Task: estimate the r²SCAN result for Mg3Se2S (Immm).
Answer: unit cell volume 234.4 Å³, number of formula units Z 2 and volume per atom 19.53 Å³

Task: estimate the r²SCAN result for HgCr2S4 (mercury thiochromite) (Fd-3m).
Answer: unit cell volume 1091 Å³ and number of formula units Z 8